Simulation summary

crystal; space group; functional; volume of the unit cell (Z = 4) [Å³]
HfO2; Pca21; r2SCAN; 133.5